According to r2SCAN+U, tetragonal Mg<sub>6</sub>MnCrO<sub>8</sub> (space group P4/mmm, tetragonal) has a real part of the relative permittivity at 633 nm of 2.5 and an ε<sub>2</sub> at 633 nm of 0.23.

According to r2SCAN, trigonal Sc<sub>3</sub>HfC<sub>2</sub>Se<sub>2</sub> (space group P3m1, trigonal) has a real part of the relative permittivity at 633 nm of 15 and an ε<sub>2</sub> at 633 nm of 8.5.

According to r2SCAN, orthorhombic Zr<sub>3</sub>Mo (space group Imm2, orthorhombic) has a real part of the relative permittivity at 633 nm of 0.90 and an ε<sub>2</sub> at 633 nm of 21.

According to r2SCAN, TaMn (space group Pm-3m) has a real part of the relative permittivity at 633 nm of 22 and an ε<sub>2</sub> at 633 nm of 35.